## tetragonal Nb3 Sn2 (P4/mbm)
PBEsol results
unit cell volume: 193.6 Å³
number of formula units Z: 2
volume per atom: 19.36 Å³

## V3ZrS8 (R-3m)
rev-vdW-DF2 results
unit-cell volume (hexagonal axes, 36 atoms): 673.1 Å³

## cubic RuO4
r2SCAN results
volume of the conventional unit cell: 624.4 Å³
number of formula units Z: 8
volume per atom: 15.61 Å³

## monoclinic Cs2 F4 O2 Os1 (C2/m)
HSE06 results
volume of the conventional unit cell: 355.9 Å³
number of formula units Z: 2
volume per atom: 19.77 Å³

## CsNaMgSe2 (P-4m2)
LDA results
unit cell volume (5 atoms): 152.7 Å³

## paraelectric LiTaO3
MACE-MPA-0 (machine-learned potential) results
cell volume V (hexagonal axes): 328.5 Å³
number of atoms in the cell: 30

## SrO (P63/mmc)
r2SCAN results
cell volume V: 67.66 Å³
number of atoms in the cell: 4

## ScAgGaSn (Pmmm)
PET-OMat-S (machine-learned potential) results
unit cell volume: 79.79 Å³
number of formula units Z: 1
volume per atom: 19.95 Å³

## monoclinic Ge1 Hf1 O4 (P2/c)
PBEsol results
unit cell volume (Z = 2): 145.2 Å³

## orthorhombic Co9 H4 Ni7 (Cmmm)
r2SCAN results
volume of the conventional unit cell: 734.4 Å³
number of formula units Z: 4

## tetragonal As2 Ca1 Cu6 (P4/mmm)
PBEsol results
unit cell volume: 134.1 Å³
number of atoms in the cell: 9
volume per atom: 14.90 Å³

## Zr8GaCo3 (P422)
PBEsol results
unit cell volume: 217.3 Å³
number of atoms in the cell: 12
volume per atom: 18.11 Å³